## ZrCu₃ (space group P6₃/mmc)
r2SCAN meta-GGA results
unit cell volume: 115.8 Å³
number of formula units Z: 2

## γ-InSe
optB86b-vdW results
unit cell volume (hexagonal axes, 12 atoms): 356.3 Å³

## IrRh5Al8 (space group P2/m)
DFT (PBEsol) results
unit cell volume (14 atoms): 205.2 Å³
volume per atom: 14.66 Å³

## Y2ScBN4 (space group I4/mmm)
SevenNet-l3i5 (machine-learned potential) results
unit cell volume: 200.5 Å³
number of formula units Z: 2

## TaWS4 (space group Pm)
r2SCAN+D3(BJ) results
unit cell volume (Z = 1): 111.3 Å³

## Zn₉P₂Se₆ (space group Imm2)
r2SCAN+rVV10 results
unit cell volume: 721.1 Å³
number of atoms in the cell: 34

## La₃Al₂Ge₂ (space group Immm)
r2SCAN meta-GGA results
unit cell volume: 367.1 Å³
number of formula units Z: 2

## ZrPtGe (space group P2₁/m)
BEEF-vdW results
unit cell volume: 109.3 Å³
number of atoms in the cell: 6

## Fe3Ni4 (space group I4/mmm)
r2SCAN meta-GGA results
unit cell volume: 155.1 Å³
number of formula units Z: 2
volume per atom: 11.08 Å³

## HgCr₂O₇ (space group C2)
r2SCAN+rVV10 results
unit cell volume: 316.0 Å³
number of formula units Z: 2

## GaRuO₄ (space group Cmmm)
r2SCAN meta-GGA results
unit cell volume: 125.0 Å³
number of formula units Z: 2
volume per atom: 10.42 Å³

## La₂PtGa (space group P4/mmm)
DFT (PBEsol) results
unit cell volume: 98.35 Å³
number of atoms in the cell: 4